1. WFe5Pt6 (Cmmm): DFT (r2SCAN) tungsten site moment -0.62 Bohr magnetons
2. Fe3Co (P2/m): DFT (r2SCAN) cobalt site moment 2.00 Bohr magnetons
3. La2CuGa (P4/mmm): DFT (r2SCAN) lanthanum site moment 0.04 Bohr magnetons
4. Fr2RaZn3F12 (R-3m): DFT (r2SCAN) zinc site moment 0.22 Bohr magnetons
5. BaCa2MgCu (P4/mmm): DFT (r2SCAN) barium site moment 0.14 Bohr magnetons
6. TiCoSi (Pnma): DFT (r2SCAN) titanium site moment 0.15 Bohr magnetons, cobalt site moment 0.67 Bohr magnetons
7. Hg2IrF8 (C2/m): DFT (r2SCAN) iridium site moment 0.50 Bohr magnetons
8. Rb2KCeCl6 (P21/c): r²SCAN+U cerium site moment 0.99 Bohr magnetons
9. Hf3Co2Si3 (Cmcm): DFT (r2SCAN) cobalt site moment 0.67 Bohr magnetons
10. MnCrN2 (I-42d): DFT (r2SCAN) nitrogen site moment -0.07 Bohr magnetons
11. Gd3Co2Ge3 (Cmcm): DFT (r2SCAN) cobalt site moment -1.53 Bohr magnetons
12. SrCaNiF6 (P-31c): r²SCAN+U nickel site moment 1.76 Bohr magnetons
13. V2Fe2Co2GeSi (P-4m2): DFT (r2SCAN) iron site moment 1.00 Bohr magnetons, cobalt site moment 1.24 Bohr magnetons
14. Co3Ga (Fm-3m): DFT (r2SCAN) gallium site moment -0.03 Bohr magnetons
15. MoCoNi3 (Cm): DFT (r2SCAN) molybdenum site moment -0.12 Bohr magnetons, cobalt site moment 1.68 Bohr magnetons
16. CoNi3Cu2 (P-3m1): DFT (r2SCAN) cobalt site moment 2.06 Bohr magnetons, nickel site moment 0.70 Bohr magnetons